Computed values

tetragonal stannous fluoride by r²SCAN+rVV10 → conventional cell volume (12 atoms) 208.3 Å³
Ti12Mn12C5 (F-43m) by r²SCAN → cell volume 1542 Å³, number of formula units Z 4